DFT results

With DFT-PBEsol, we obtain for FeGaIn (Pmmm, orthorhombic) (spins alternating (001) planes) a cell length a of 2.754 Å, a unit cell dimension b of 4.065 Å, a cell length c of 4.525 Å, a volumetric mass density of 7.881 g/cm^3 and a ⟨d_NN⟩ of 2.519 Å.